First-principles data

MnIr$_2$Ni$_6$ intermetallic (space group No. 2), (001)-oriented surface, 10.8 Å film; r2SCAN+rVV10 (remark: not the ground state); computed bandgap energy: 0.00 eV
CaFe2O4-type Ga$_2$CaO$_4$(001); band alignment in G0W0 (on r2SCAN's bands); ionisation energy of the most stable surface (G₀W₀): 6.91 eV; surface one-shot GW electron affinity at the most stable facet: 1.12 eV
LaYMg4Cd2 (space group P4/mmm); r2SCAN+D3(BJ); atomic volume: 23.4 Å³/atom
WFeNi$_2$ intermetallic (space group No. 139); r2SCAN; net magnetic moment μ: 0.43 μB per atom